## YNiB4 (yttrium nickel boride) (I4/mmm)
r2SCAN results
superconducting temperature at other mu star (0.10): 0.00 K
superconducting temperature at other mu star (0.16): 0.00 K